First-principles data

At the r²SCAN level, the (111) face of cubic VW₃ [No. 225] (outermost layer a half-occupied layer of V, subsurface W) shows a vertical relaxation of surface vanadium (negative towards the centre of the slab) of -0.31 Å. According to r²SCAN+rVV10, hexagonal Ba₂Ag₂AsP [No. 187] has a vibrational contribution to the free energy at 50 K of 21 meV/atom, a vibrational contribution to the free energy at 100 K of 14 meV/atom, a vibrational contribution to the free energy at 200 K of -13 meV/atom, a vibrational contribution to the free energy at 298 K of -52 meV/atom, a vibrational contribution to the free energy at 600 K of -215 meV/atom and a vibrational contribution to the free energy at 1000 K of -490 meV/atom. At the HSE level, chlorine at the oxygen position (Cl_O) in monoclinic Y(SeO₃)F [No. 11] (site 2e at 0.08 0.25 0.48) shows a (+/0) CTL above the VBM of 2.32 eV, a (+/0) CTL below the CBM of 3.18 eV, a (0/-) CTL above the VBM of 3.27 eV and a (0/-) CTL below the CBM of 2.23 eV. At the r²SCAN level, hexagonal YCo₃Sn₂ [No. 191] shows a reflectivity at 450 nm of 46 %, a reflectivity at 550 nm of 48 %, a reflectivity at 633 nm of 49 % and a reflectivity at 650 nm of 50 %. At the r²SCAN+rVV10 level, monoclinic Sc₅SiTe₅ [No. 12] shows a density of 5.14 g/cm3, an energy relative to competing phases of 33 meV/atom, a crystal binding energy relative to isolated atoms of 4.80 eV atom⁻¹ and a D(E_F) of 0.27 per eV per atom. At the r²SCAN+rVV10 level, triclinic C₁₄H₁₅N₃OS₂ [No. 2] shows an electron density-of-states effective mass of 3.8 m_e, an effective density of states at the conduction band edge at room temperature of 1.8e+20 cm^-3, a gap to the next-higher conduction band of 0.05 eV, a m_h* of 21 m_e, a density of states effective mass of holes of 11 m_e and a VB effective density of states at room temperature of 8.7e+20 cm^-3. According to r²SCAN and r²SCAN+rVV10, triclinic ZnInGaTeS₃ [No. 1] has an ε_s of 9.7. According to r²SCAN+rVV10, the Ti (0001)/monolayer ZrS₃ junction (remark: the sheet didn't stay whole) has a work of separation without relaxation of 6.76 J/m^2, an interlayer spacing at the contact of 1.67 Å, a contact work function of 4.61 eV and a vacuum-level shift ΔE_vac upon sheet adsorption of 0.0563 eV. According to r²SCAN, orthorhombic Ag₂SnSiS₄ [No. 31] has an electronic part of the relative permittivity (ε_el) of 7.19, a lattice contribution to the permittivity ε_latt of 9.01, an index of refraction of 2.68, a double refraction of 0.436, a reflectance R (hν < E_g) of 0.209 and an electronic dipole polarizability of 29.3 Å³ per formula unit. According to PET-OMat-S (machine-learned potential), InGa2As2Sb [P3m1] has a lowest zone-center optical phonon frequency (negative if imaginary) of 39.60 cm⁻¹, a mean phonon thermal conductivity κ_ph at a temperature of 300 K of 4.856 W/(m·K), a 300 K lattice thermal conductivity (LTC) transverse to the c axis of 5.596 W/(m·K), a c-axis lattice thermal conductivity at room temperature of 3.376 W/(m·K) and a lattice thermal conductivity (κ_xx + κ_yy + κ_zz)/3 at room temperature with one isotope per element of 4.890 W/(m·K). At the r²SCAN level, Zr2Rh3Cu [P-3m1] shows a V_zz at the Zr nucleus of 3.21 ×10²¹ V/m², a Zr quadrupolar asymmetry parameter η_Q of 0.00, an absolute value of the nuclear quadrupole coupling constant of zirconium of 13.6 MHz, a highest pure quadrupole resonance frequency of zirconium of 4.09 MHz, a V_zz at the Cu nucleus of -0.39 ×10²¹ V/m² and a Cu quadrupolar asymmetry parameter η_Q of 0.00. According to r²SCAN with HSE06 band edges, carbon at the nitrogen position (C_N) in orthorhombic LaMg₂NbN₄ [No. 31] (site 2a at 0 0.14 0.53, in the growth that favours it most) has a defect formation energy at the valence band maximum (q = +1) of 1.32 eV, a defect formation energy at the valence band maximum (q = 0) of 1.88 eV and a defect formation energy at the valence band maximum (q = -1) of 3.36 eV. At the r²SCAN and r²SCAN+rVV10 level, Mg2CdZnSe4 [I-42m] shows an ε_s of 8.0. According to r²SCAN + spin-orbit coupling, MgCdGe2P4 [I-4] has an undoped thermopower S at 900 K with relaxation time inversely proportional to the DOS of 93 uV/K. At the r²SCAN, against HSE06's band edges level, a hydrogen interstitial (Hᵢ) in monoclinic Sm₆Ge₂RuS₁₄ [No. 4] (remark: 4f levels left out) shows a donor level below the CBM of 1.07 eV, a depth of the defect's deepest level from the nearer band edge of 1.07 eV, an acceptor level above the VBM of 1.16 eV and a formation energy of interstitial H⁺ with the Fermi level at the valence band maximum of 0.41 eV. At the r²SCAN+rVV10 with HSE06 band edges level, a bilayer with HfSSe on top of HfS₃ shows a conduction band offset of HfSSe with respect to HfS₃ of -0.148 eV. According to HSE, the (001) face of monoclinic GaAl₃N₄ [No. 6] (outermost layer AlN, subsurface AlN and AlN, from the bulk band edges) has a surface electron affinity χ of 1.67 eV. At the HSE level, triclinic MnTaO₄ [No. 2] shows a calculated direct band gap of 3.03 eV and a bandgap calculated with spin–orbit coupling (SOC) of 2.99 eV. According to HSE, a neutral potassium monovacancy (V_K) in tetragonal Cs₃KS₂ [No. 115] (24-atom cell, from the pure elements) (remark: doubtful: it includes the strain energy of another functional's geometry) has a formation energy E_f of 2.75 eV. According to GGA-PBEsol, trigonal GdSc₃In₂N₆ [No. 156] has a calculated electronic band gap of 0.17 eV. According to DFT-LDA, Fe2Ir4GaAl [P4/mmm] has a DOS within ~0.2 eV of E_F of 0.732 states/eV per atom, a spin polarization around the Fermi energy of -60.93 %, a Voigt–Reuss–Hill shear modulus of 98.74 GPa, a Hill Young's modulus E_H of 264.2 GPa, a C11 of 433.9 GPa and a C12 of 145.9 GPa. According to r²SCAN+rVV10, rhombohedral Cs₂B₁₂I₁₂ [No. 148] has an elastic modulus c15 of -1.2 GPa. At the r²SCAN with HSE06 band edges level, a strontium monovacancy (V_Sr) in double perovskite Sr₂MgUO₆ (in the growth that favours it most) shows a defect formation energy at the valence band maximum (q = +3) of 2.11 eV, a defect formation energy at the valence band maximum (q = +1) of 2.96 eV, a defect formation energy at the valence band maximum (q = 0) of 4.05 eV, a defect formation energy at the valence band maximum (q = -1) of 5.11 eV and a defect formation energy at the valence band maximum (q = -2) of 6.18 eV. At the r²SCAN with HSE06's shift level, amorphous Ge₃₀Te₅₄Se₁₆ (remark: a learned potential made the glass; this method failed a lab check: Tauc gap, between like materials) shows a calculated Tauc gap energy E_T of 0.640 eV.